Simulation summary

r²SCAN predicts that Ce2Li2O2TeS (Imma) has a conventional cell volume of 611.7 Å³ and a number of formula units Z of 4.